Computed values

| compound | symmetry | system | theory | remark | result |
|---|---|---|---|---|---|
| ScHf5Zr6 | Cmmm | - | r2SCAN | - | convex hull distance ΔE_hull 101 meV per atom; cohesive energy of the solid 5.75 eV/atom; total DOS at the Fermi energy 1.43 per eV per atom; bare electronic specific heat coefficient γ 40.4 mJ/(mol K²); calculated density 8.93 g/cm³; formation energy with SOC 0.074 eV/atom |
| Cr2C | Pbcn | - | r2SCAN | - | convex hull distance ΔE_hull 5 meV per atom; cohesive energy of the solid 4.86 eV/atom; total DOS at the Fermi energy 0.49 per eV per atom; bare electronic specific heat coefficient γ 3.45 mJ/(mol K²); calculated density 6.08 g/cm³ |
| YFe₃Ga₂ | P6/mmm | - | r2SCAN | - | convex hull distance ΔE_hull 136 meV per atom; cohesive energy of the solid 4.22 eV/atom; total DOS at the Fermi energy 0.53 per eV per atom; bare electronic specific heat coefficient γ 7.50 mJ/(mol K²); calculated density 7.07 g/cm³ |
| (100) IrCo₂Pt surface | P4/nmm | film 7.4 angstroms in thickness | PBEsol+DMFT | - | Sommerfeld constant 45.80 mJ/(mol K²) |
| Ca₂GaAlO₅ | Ima2 | - | r2SCAN | - | vibrational entropy at 50 K 6.3 J/(mol K); vibrational entropy at 100 K 30.6 J/(mol K); vibrational entropy at 200 K 97.2 J/(mol K); vibrational entropy at 298 K 157.5 J/(mol K); vibrational entropy at 600 K 291.6 J/(mol K); vibrational entropy at 1000 K 400.5 J/(mol K) |
| Ag9In4 with Zn on 4 of 36 Ag sites and Sb on 5 of 16 In sites | - | - | r2SCAN | it fails the test of stability | volume change on formation from the elements -4.74 %; formation enthalpy 0.0090 eV/atom; energy relative to competing phases 0.0827 eV/atom |
| GdGaI | P-3m1 | - | r2SCAN+rVV10 | - | convex hull distance ΔE_hull 0.0 meV per atom; cohesive energy of the solid 4.13 eV/atom; total DOS at the Fermi energy 0.11 per eV per atom; bare electronic specific heat coefficient γ 0.78 mJ/(mol K²); calculated density 6.72 g/cm³; formation energy with SOC -1.197 eV/atom |
| Sc₅TiP₆ | C2/m | - | r2SCAN | - | convex hull distance ΔE_hull 19 meV per atom; cohesive energy of the solid 5.37 eV/atom; total DOS at the Fermi energy 0.20 per eV per atom; bare electronic specific heat coefficient γ 5.8 mJ/(mol K²); calculated density 3.50 g/cm³ |
| Ba₃Rh₂In | P2₁/c | - | r2SCAN | - | convex hull distance ΔE_hull 38 meV per atom; cohesive energy of the solid 3.57 eV/atom; total DOS at the Fermi energy 0.47 per eV per atom; bare electronic specific heat coefficient γ 6.60 mJ/(mol K²); calculated density 6.11 g/cm³ |
| Co₃Ni₄Pd | C2/m | - | r2SCAN | - | convex hull distance ΔE_hull 47 meV per atom; cohesive energy of the solid 4.59 eV/atom; total DOS at the Fermi energy 0.85 per eV per atom; bare electronic specific heat coefficient γ 16.00 mJ/(mol K²); calculated density 9.57 g/cm³ |
| Sr₂Hf₃O₈ | C2/m | - | r2SCAN | - | isochoric molar heat capacity at 50 K 49 J/(mol K); isochoric molar heat capacity at 100 K 116 J/(mol K); isochoric molar heat capacity at 200 K 208 J/(mol K); isochoric molar heat capacity at 298 K 257 J/(mol K); isochoric molar heat capacity at 600 K 304 J/(mol K); isochoric molar heat capacity at 1000 K 317 J/(mol K) |
| Mg₆Pt₅Cu | P2/m | - | r2SCAN | - | convex hull distance ΔE_hull 16 meV per atom; cohesive energy of the solid 4.33 eV/atom; total DOS at the Fermi energy 0.22 per eV per atom; bare electronic specific heat coefficient γ 6.4 mJ/(mol K²); calculated density 10.63 g/cm³; formation energy with SOC -0.750 eV/atom |
| Ir5Co | Pm | - | PBEsol+DMFT | - | Sommerfeld constant 26.778 mJ/(mol K²) |
| Ca₈InGa₂ | C2/m | - | r2SCAN | - | convex hull distance ΔE_hull 8 meV per atom; cohesive energy of the solid 2.62 eV/atom; total DOS at the Fermi energy 0.27 per eV per atom; bare electronic specific heat coefficient γ 7.2 mJ/(mol K²); calculated density 2.73 g/cm³ |
| GeSi₃ | P-6m2 | - | PET-OMAD-S (machine-learned potential) | - | lowest ω_opt(Γ) (< 0 if imaginary) 58.79 cm^-1; mean linear expansion coefficient α at 300 K 1.759 10⁻⁶/K; in-plane (⊥ c) coefficient of linear thermal expansion at 300 K 4.497 10⁻⁶/K; CTE ∥ c at 300 K -3.718 10⁻⁶/K; macroscopic Grüneisen parameter at 300 K 0.258; constant-pressure heat capacity at 300 K 83.60 J/(mol K) |
| MoPt₂ | Immm | uniaxial strain ε = -1% along [010] | PBEsol+DMFT | - | Sommerfeld constant 4.830 mJ/(mol K²) |
| V₂IrSi₂ | P4/mbm | - | r2SCAN | - | convex hull distance ΔE_hull 76 meV per atom; cohesive energy of the solid 5.79 eV/atom; total DOS at the Fermi energy 0.38 per eV per atom; bare electronic specific heat coefficient γ 4.45 mJ/(mol K²); calculated density 8.43 g/cm³; formation energy with SOC -0.621 eV/atom |
| SrCu₂GeP | I4mm | - | r2SCAN | - | convex hull distance ΔE_hull 35 meV per atom; cohesive energy of the solid 3.91 eV/atom; total DOS at the Fermi energy 0.23 per eV per atom; bare electronic specific heat coefficient γ 2.75 mJ/(mol K²); calculated density 6.06 g/cm³ |
| Zr5PtZn4 | P4/mmm | - | r2SCAN | - | convex hull distance ΔE_hull 49 meV per atom; cohesive energy of the solid 4.45 eV/atom; total DOS at the Fermi energy 0.59 per eV per atom; bare electronic specific heat coefficient γ 14.0 mJ/(mol K²); calculated density 8.23 g/cm³; formation energy with SOC -0.448 eV/atom |
| NbVGaC | P-6m2 | - | r2SCAN | - | convex hull distance ΔE_hull 31 meV per atom; cohesive energy of the solid 5.95 eV/atom; total DOS at the Fermi energy 0.46 per eV per atom; bare electronic specific heat coefficient γ 4.36 mJ/(mol K²); calculated density 7.11 g/cm³ |
| Mn3Ni5 | Cmmm | - | r2SCAN | - | vibrational entropy at 50 K 8.8 J/(mol K); vibrational entropy at 100 K 52.0 J/(mol K); vibrational entropy at 200 K 146.4 J/(mol K); vibrational entropy at 298 K 216.8 J/(mol K); vibrational entropy at 600 K 349.6 J/(mol K); vibrational entropy at 1000 K 450.4 J/(mol K) |
| Ni₃Sn₄ with Au substituted for 3 of the 9 Ni atoms and Sb for 1 of the 12 Sn atoms | - | - | r2SCAN | - | volume change on formation from the elements -8.71 %; formation enthalpy -0.201 eV/atom; energy relative to competing phases 0.027 eV/atom |
| Fe2Ni8B | Immm | - | r2SCAN | - | convex hull distance ΔE_hull 122 meV per atom; cohesive energy of the solid 4.85 eV/atom; total DOS at the Fermi energy 0.63 per eV per atom; bare electronic specific heat coefficient γ 16.4 mJ/(mol K²); calculated density 8.52 g/cm³ |
| NaCu(SO₄)F | C2/c | - | r2SCAN | - | isochoric molar heat capacity at 50 K 32.8 J/(mol K); isochoric molar heat capacity at 100 K 72.0 J/(mol K); isochoric molar heat capacity at 200 K 116.0 J/(mol K); isochoric molar heat capacity at 298 K 141.6 J/(mol K); isochoric molar heat capacity at 600 K 176.8 J/(mol K); isochoric molar heat capacity at 1000 K 190.4 J/(mol K) |
| Ag₂Cu₃F₁₀ | C2/m | - | r2SCAN | - | convex hull distance ΔE_hull 51 meV per atom; cohesive energy of the solid 3.33 eV/atom; total DOS at the Fermi energy 0.10 per eV per atom; bare electronic specific heat coefficient γ 3.6 mJ/(mol K²); calculated density 5.55 g/cm³ |
| PtZn with Pd on 3 of 10 Pt sites | - | - | r2SCAN | - | volume change on formation from the elements -4.91 %; formation enthalpy -0.6270 eV/atom; energy relative to competing phases -0.0035 eV/atom |
| K₂LiNiBr₆ | R-3m | - | r2SCAN+U+rVV10 | - | convex hull distance ΔE_hull 85 meV per atom; total DOS at the Fermi energy 0.28 per eV per atom; bare electronic specific heat coefficient γ 6.5 mJ/(mol K²); calculated density 3.80 g/cm³ |
| K₂TiRuO₆ | Fm-3m | - | PBEsol+DMFT | - | Sommerfeld constant 20.84 mJ/(mol K²) |
| (010) YPdGa₂ surface | Cmcm | film 15.0 angstroms in thickness | PBEsol+DMFT | - | Sommerfeld constant 4.892 mJ/(mol K²) |
| Zr₂Ni₂Sn | P4/mbm | - | PBEsol+DMFT at 600 K with a fixed double counting | - | magnetic-ion contribution to the states at the poorer edge of the DMFT gap (0 if there is no gap or a wide band sets it) 0.00 %; electronic heat capacity coefficient by DMFT 6.75 mJ/(mol K²) |
| V₂CSe | P6₃/mmc | - | r2SCAN | - | convex hull distance ΔE_hull 186 meV per atom; cohesive energy of the solid 5.52 eV/atom; total DOS at the Fermi energy 0.65 per eV per atom; bare electronic specific heat coefficient γ 6.12 mJ/(mol K²); calculated density 6.52 g/cm³ |
| CoCu4 | - | (0001) film, about 10 Å thick ({111} on the underlying cubic axes), with Ru for the outermost Cu | PBEsol+DMFT | - | Sommerfeld constant 30.495 mJ/(mol K²) |